Calculated properties

Q: What does r²SCAN+rVV10 give for triclinic C16H20O2S (P-1)?
A: The unit cell volume is 678.6 Å³ and the number of atoms in the cell is 78.

Task: estimate the DFT (PBEsol) result for monoclinic manganese tetraboride (MnB4) (P21/c).
Answer: unit cell volume (Z = 4) 141.4 Å³ and volume per atom 7.070 Å³

Task: estimate the DFT (PBE) result for MoHfP2 (P-3m1).
Answer: unit cell volume (Z = 1) 64.38 Å³

Task: estimate the revPBE result for cubic ruthenium ditelluride (RuTe2) (Pa-3).
Answer: unit cell volume (12 atoms) 276.2 Å³

Task: estimate the SCAN+rVV10 result for TeSeF (P-1).
Answer: unit cell volume (6 atoms) 130.6 Å³

Q: What does Stillinger-Weber (force field) give for Zn5STe4 (Imm2)?
A: The unit cell volume is 531.0 Å³, the number of atoms in the cell is 20 and the volume per atom is 26.55 Å³.

Task: estimate the Stillinger-Weber (force field) result for monoclinic Cd2Hg3SeTe4 (C2).
Answer: unit cell volume (20 atoms) 650.9 Å³

Q: What does DFT (PBEsol) give for RuIr2Co2 (P-3m1)?
A: The unit cell volume (5 atoms) is 63.33 Å³.

Q: What does PET-MAD-S 1.6 (machine-learned potential) give for Ba5SrZn2 (I4/mmm)?
A: The unit cell volume is 752.9 Å³ and the number of formula units Z is 2.

Task: estimate the r²SCAN+rVV10 result for beta-beryllium hydroxide.
Answer: unit cell volume 145.4 Å³ and number of atoms in the cell 20

Q: What does DFT (PBEsol) give for trigonal In2F (P-3m1)?
A: The unit cell volume (3 atoms) is 60.11 Å³.

Task: estimate the r2SCAN meta-GGA result for trigonal MnNi2Pt9 (P-3m1) (remark: doubtful).
Answer: unit cell volume 174.7 Å³, number of atoms in the cell 12 and volume per atom 14.56 Å³